Calculated properties

Formula; Symmetry; Functional; Remark; Result
rhombohedral TiIn3Y3S8; R-3m, no. 166; HSE06 with spin–orbit coupling; -; "intrinsic carrier conc. (T = 300 K) 2.2e+16 cm^-3; intrinsic carrier conc. (T = 600 K) 1.3e+18 cm^-3; intrinsic carrier conc. (T = 900 K) 7.1e+18 cm^-3"
trigonal copper gallium diselenide; P3m1, no. 156; r2SCAN with spin–orbit coupling; The undoped crystal's own electrons and holes change the coefficient by 10 μV/K or more up to 10²⁰ per cm³ at 300 K, up to 10²¹ at 600 K and up to 10²¹ at 900 K, and the second set's often at heavier doping and lower temperature too. Those values, of which some even have their sign reversed, hang on the overlap, and on giving electrons and holes the same relaxation time. r2SCAN can close a real gap. HSE06 gives these bands no gap; "intrinsic carrier conc. (T = 300 K) 1.4e+20 cm^-3; intrinsic carrier conc. (T = 600 K) 2.3e+20 cm^-3; intrinsic carrier conc. (T = 900 K) 3.3e+20 cm^-3"
AgCu2NbSe4; P-42m; HSE06 with spin–orbit coupling; -; intrinsic carrier conc. (T = 900 K) 5.4e+14 cm^-3
CuSe2Cl; P21/c; r2SCAN with spin–orbit coupling; The undoped crystal's own electrons and holes change the coefficient by 10 μV/K or more up to 10¹⁸ per cm³ at 600 K and up to 10¹⁹ at 900 K, and the second set's often at heavier doping and lower temperature too. Those values, of which some even have their sign reversed, hang on the gap, and on giving electrons and holes the same relaxation time. r2SCAN usually makes a gap too narrow; "intrinsic carrier conc. (T = 600 K) 2.6e+17 cm^-3; intrinsic carrier conc. (T = 900 K) 5.5e+18 cm^-3"